Calculated properties

| Formula | Space group | System | Theory | Remark | Result |
|---|---|---|---|---|---|
| PtTa2S4Se2 | No. 12 | - | r²SCAN+D3(BJ) | - | shortest Ta–neighbor distance in the first coordination shell 2.475 Å; first-shell Ta bond distance (max.) 2.619 Å |
| Y3BS2 | No. 70 | - | r2SCAN | metallic, and in good metals electrons carry most of the heat | K/μ 1.38; longitudinal acoustic velocity 6.18 km/s; transverse elastic wave velocity vt 3.75 km/s; mean sound speed 4.14 km/s; Debye temperature 448 K; theoretical minimum κL 1.0 W m-1 K-1 |
| amorphous Sn0.76Zn0.24Ox | - | - | r²SCAN+rVV10 | a learned potential made the glass | ion-clamped dielectric constant 4.35; static relative permittivity 15.3 |
| cubic BaMoO3(110) on cubic La2O3(110) | - | - | r²SCAN+rVV10 with HSE06 band edges | this method failed a lab check: a barrier's change between two metals on one substrate | n-SBH 1.77 eV; p-SBH 3.14 eV |
| Ti2Pd3Pt3 | No. 194 | - | r2SCAN | - | elastic constant C11 385 GPa; elastic constant C12 154 GPa; elastic constant C13 149 GPa; elastic constant C33 389 GPa; elastic constant C44 86.0 GPa |
| Hf2N2S | Immm | S on N's site | r²SCAN with HSE06 band edges | - | transition level ε(3−/2−) measured from the VBM 3.07 eV; transition level ε(3−/2−) measured down from the CBM 0.13 eV |
| Ti3Ni5 | No. 72 | - | r2SCAN | - | reflectance at a wavelength of 450 nm 57 %; reflectance at a wavelength of 550 nm 54 %; reflectance at a wavelength of 633 nm 54 %; reflectance at a wavelength of 650 nm 54 % |
| Na2CeUSe4 | P2/m | - | r²SCAN+rVV10 | - | energy above the hull (EAH) 3 meV atom⁻¹; cohesive energy (E_coh) 4.68 eV/atom; density ρ 5.67 g cm⁻³; formation energy E_f calculated with spin–orbit coupling (SOC) -1.736 eV/atom |